Simulation summary

tungsten dinitride (space group P-6m2) was studied in r²SCAN, where its magnetic moment per formula unit equals 0.00 μB.

Within PBE+U, BaSr3Ni4F16 (barium strontium nickel fluoride) (space group Cm) is found to have a magnetic moment per formula unit of 0.00 μB.

Within HSE06, MnNiCu2 (space group I4/mmm) is found to have a magnetic moment per formula unit of 4.93 μB.

Sc6Ni3Zn2 intermetallic (space group I4/mmm) was studied in r²SCAN (remark: the magnetic order is undecided), where its magnetic moment per formula unit equals 0.84 μB.

Within r²SCAN, MoOs6 intermetallic (space group P6_3/m) is found to have a magnetic moment per formula unit of 0.00 μB.

Within r²SCAN, Co3Ni3Cd2N2 (space group Pmmm) (remark: another spin order may be lower) is found to have a magnetic moment per formula unit of 4.81 μB.

Within PBE, Fe3Co2Pt intermetallic (space group P-3m1) (remark: another spin order may be lower) is found to have a magnetic moment per formula unit of 12.60 μB.

BiHf16Ti5O44 (bismuth hafnium titanium oxide) (space group P1) was studied in r²SCAN, where its magnetic moment per formula unit equals 0.00 μB.